Computed values

DFT-PBEsol run on rhombohedral KIrS2 (space group R3m, No. 160) finished: volume of the unit cell (hexagonal axes) = 236.5 Å³, number of formula units Z = 3, volume per atom = 19.71 Å³
DFT-HSE06 run on orthorhombic Tl3NbO4 (space group Pmn21, No. 31) finished: volume of the unit cell = 375.7 Å³, number of formula units Z = 2
MEAM (force field) run on Fe5MnCoNi5 (space group Cm) finished: volume of the unit cell (Z = 2) = 276.7 Å³
DFT-r2SCAN run on cubic ScRuNiGa (space group F-43m, No. 216) finished: volume of the unit cell = 225.5 Å³, number of formula units Z = 4
PET-MAD-S 1.6 (machine-learned potential) run on rock-salt TiN (space group Fm-3m) finished: volume of the unit cell = 76.34 Å³, number of formula units Z = 4, volume per atom = 9.543 Å³
DFT-PBEsol run on orthorhombic Rb3Li2I5 (space group Immm, No. 71) finished: volume of the unit cell = 737.1 Å³, number of formula units Z = 2, volume per atom = 36.86 Å³
DFT-r2SCAN run on tetragonal BiPd2F11 (space group I4/mcm, No. 140) finished: volume of the unit cell = 790.7 Å³, number of formula units Z = 4
DFT-r2SCAN run on LaPdAgAl2 (space group P4/nmm) finished: volume of the unit cell = 206.0 Å³, number of formula units Z = 2
DFT-r2SCAN run on orthorhombic NbMnB (space group Cmcm, No. 63) finished: volume of the unit cell (Z = 4) = 148.4 Å³, volume per atom = 12.37 Å³
PET-OMat-S (machine-learned potential) run on tetragonal FeIr2Rh (space group I4/mmm, No. 139) finished: volume of the unit cell (8 atoms) = 107.6 Å³
MS2 run on orthorhombic YTe3 (space group Cmcm, No. 63) finished: volume of the unit cell (16 atoms) = 477.4 Å³
r2SCAN+rVV10 run on LaNiGe (space group P63/mmc) finished: volume of the unit cell (6 atoms) = 126.0 Å³
DFT-r2SCAN run on Cd5In2Sn5O18 (space group P21/m) finished: volume of the unit cell (60 atoms) = 730.8 Å³
DFT (LDA) run on tetragonal FeNi2MgN (space group P4/mmm, No. 123) finished: volume of the unit cell (Z = 1) = 51.88 Å³
GFN1-xTB (tight binding) run on open-framework Si (Si24) finished: volume of the unit cell = 569.5 Å³, number of atoms in the cell = 24, volume per atom = 23.73 Å³
DFT-PBE run on LuY2C6 (space group I4/mmm) finished: volume of the unit cell = 244.8 Å³, number of atoms in the cell = 18
LC-ωPBE run on monoclinic Sn4S2SeTe (space group C2/m, No. 12) finished: volume of the unit cell (16 atoms) = 444.3 Å³, volume per atom = 27.77 Å³
HISS run on ZrTaTiWC4 (space group Cm) finished: volume of the unit cell (Z = 2) = 173.2 Å³
DFT (LDA) run on rhombohedral Ag4STe (space group R-3m, No. 166) finished: volume of the unit cell (hexagonal axes) = 376.3 Å³, number of formula units Z = 3, volume per atom = 20.91 Å³
DFT-r2SCAN run on tetragonal BeZnSn2As4 (space group I-4, No. 82) finished: volume of the unit cell = 379.5 Å³, number of atoms in the cell = 16
DFT (LDA) run on FeAs2 (space group Pnnm) finished: volume of the unit cell (Z = 2) = 86.27 Å³, volume per atom = 14.38 Å³
DFT-PBEsol run on cubic CuNiAl2 (space group Fm-3m, No. 225) finished: volume of the unit cell = 195.9 Å³, number of formula units Z = 4
DFT-PBEsol run on cubic Cr2P (space group Fm-3m, No. 225) finished: volume of the unit cell (12 atoms) = 156.1 Å³
DFT-r2SCAN run on orthorhombic Nb2N3 (space group Pnma, No. 62) finished: volume of the unit cell = 199.8 Å³, number of formula units Z = 4, volume per atom = 9.990 Å³